First-principles data

[r2SCAN] Co5Si [P4/mmm, no. 123]: EFG tensor eigenvalue Vzz for Si = -1.61 ×10²¹ V/m², EFG asymmetry parameter η at the Si site = 0.00
[r²SCAN+rVV10] CoIn2Te4 [I-42m]: EFG tensor eigenvalue Vzz for Co = 0.147 ×10²¹ V/m², EFG asymmetry parameter η at the Co site = 0.52, size of the Co NMR quadrupolar coupling CQ = 1.49 MHz, frequency of the uppermost Co NQR line = 0.311 MHz, EFG tensor eigenvalue Vzz for In = -1.49 ×10²¹ V/m², EFG asymmetry parameter η at the In site = 0.02
[r2SCAN] AgZn6Ga5 [Pmmm, no. 47]: EFG tensor eigenvalue Vzz for Ag = -1.76 ×10²¹ V/m², EFG asymmetry parameter η at the Ag site = 0.12
[r2SCAN] Y5Cu2Bi [I4/mcm, no. 140]: EFG tensor eigenvalue Vzz for Cu = 2.49 ×10²¹ V/m², EFG asymmetry parameter η at the Cu site = 0.02, size of the Cu NMR quadrupolar coupling CQ = 13.2 MHz, frequency of the uppermost Cu NQR line = 6.61 MHz, EFG tensor eigenvalue Vzz for Bi = -9.41 ×10²¹ V/m², EFG asymmetry parameter η at the Bi site = 0.00
[r²SCAN+rVV10] potassium tetraselenoantimonate (K3SbSe4) [R3c, no. 161]: EFG tensor eigenvalue Vzz for K = -1.98 ×10²¹ V/m², EFG asymmetry parameter η at the K site = 0.09, size of the K NMR quadrupolar coupling CQ = 2.89 MHz, frequency of the uppermost K NQR line = 1.45 MHz, EFG tensor eigenvalue Vzz for Sb = -1.71 ×10²¹ V/m², EFG asymmetry parameter η at the Sb site = 0.00
[r2SCAN] SrCdTi2O6 [C2/c, no. 15]: EFG tensor eigenvalue Vzz for Sr = 8.78 ×10²¹ V/m², EFG asymmetry parameter η at the Sr site = 0.12, size of the Sr NMR quadrupolar coupling CQ = 64.8 MHz, frequency of the uppermost Sr NQR line = 10.8 MHz, EFG tensor eigenvalue Vzz for Cd = -13.4 ×10²¹ V/m², EFG asymmetry parameter η at the Cd site = 0.43
[r²SCAN+rVV10] AgIBr [P-1]: EFG tensor eigenvalue Vzz for Br = -14.6 ×10²¹ V/m², EFG asymmetry parameter η at the Br site = 0.82, size of the Br NMR quadrupolar coupling CQ = 109 MHz, frequency of the uppermost Br NQR line = 60.5 MHz
[r2SCAN] BaZn(SeO3)2 [P21/c, no. 14]: EFG tensor eigenvalue Vzz for Ba = 5.93 ×10²¹ V/m², EFG asymmetry parameter η at the Ba site = 0.65, size of the Ba NMR quadrupolar coupling CQ = 33.8 MHz, frequency of the uppermost Ba NQR line = 18.1 MHz, EFG tensor eigenvalue Vzz for Zn = 3.58 ×10²¹ V/m², EFG asymmetry parameter η at the Zn site = 0.51
[r2SCAN] Yb4Ni2C5 [Pmm2]: EFG tensor eigenvalue Vzz for Ni = 7.43 ×10²¹ V/m², EFG asymmetry parameter η at the Ni site = 0.11, size of the Ni NMR quadrupolar coupling CQ = 29.1 MHz, frequency of the uppermost Ni NQR line = 14.6 MHz
[r2SCAN] GdCoB4 [Pbam, no. 55]: EFG tensor eigenvalue Vzz for Gd = -2.59 ×10²¹ V/m², EFG asymmetry parameter η at the Gd site = 0.05, size of the Gd NMR quadrupolar coupling CQ = 79.5 MHz, frequency of the uppermost Gd NQR line = 39.8 MHz, EFG tensor eigenvalue Vzz for Co = 5.79 ×10²¹ V/m², EFG asymmetry parameter η at the Co site = 0.36
[r²SCAN+rVV10] Y2ZnSb [Amm2, no. 38]: EFG tensor eigenvalue Vzz for Zn = -2.97 ×10²¹ V/m², EFG asymmetry parameter η at the Zn site = 0.85, size of the Zn NMR quadrupolar coupling CQ = 8.77 MHz, frequency of the uppermost Zn NQR line = 2.38 MHz, EFG tensor eigenvalue Vzz for Sb = -7.83 ×10²¹ V/m², EFG asymmetry parameter η at the Sb site = 0.41
[r2SCAN] CaCdAsH [R-3m, no. 166]: EFG tensor eigenvalue Vzz for H = 0.29 ×10²¹ V/m², EFG asymmetry parameter η at the H site = 0.00, size of the H NMR quadrupolar coupling CQ = 0.020 MHz, frequency of the uppermost H NQR line = 0.015 MHz